hexagonal IrCo3Nb2 (space group No. 194) by r²SCAN => plasma frequency 2.11 eV, rms Fermi velocity ⟨v_F²⟩^(1/2) 1.39 ×10⁵ m/s, ρ·λ 17.0 ×10⁻¹⁶ Ω m², min. plasma freq. 1.99 eV, highest plasma frequency ω_p in any direction 2.35 eV, ρλ product along the best axis 14.0 ×10⁻¹⁶ Ω m²